SG4 gives Ca replacing Au in auricupride (AuCu3) (1-in-8 replacement) a density of states within about 0.4 eV of the Fermi level of 0.308 states/eV per atom.
DFT-PBEsol predicts that TiCoCuSn (F-43m) (remark: doubtful: the gap is so narrow that the bands may be crossed or inverted) has a theoretical band gap of 0.1 eV.
DFT (r2SCAN) predicts that pyrochlore Gd2Hf2O7 has an energy of formation of -3.8 eV/atom.
DFT (r2SCAN) gives ScTi3Ni4 (R-3m) a unscreened plasma energy of free electrons of 2.87 eV, a least unscreened plasma energy over polarisations of 2.29 eV, a lowest plasmon of 14.77 eV, a sunlight absorbed by an opaque piece of 44 %, a daylight through a 10 nm film of 30 % and a width of hyperbolic range of 0.00 eV.